{"formula": "triclinic Cd3Hg8Te12W", "sg": "P1", "xc": "r²SCAN+rVV10", "volume of the conventional unit cell [Å³]": 831.8, "number of atoms in the cell": 24}